Calculations on Ca₂ScMoO₆ (space group P2₁/c, monoclinic) with r²SCAN+U yield an energy above hull of 0.0 meV/atom and a density of 4.37 g/cm³. With r²SCAN+rVV10, we obtain for Mg₂HgZn₂Se₅ (space group I4̄m2, tetragonal) an energy above hull of 29 meV/atom, a cohesive energy of 3.07 eV/atom, a density of 5.13 g/cm³ and a formation energy with spin-orbit coupling of -0.944 eV/atom.